Crystal, Symmetry, Theory, "m*h,cond (HSE06 bands) [m_e]"
LiCd2InSe4, Cm, "a thermal average over PBEsol's bands (fitted to HSE06's, with spin-orbit coupling)", 0.941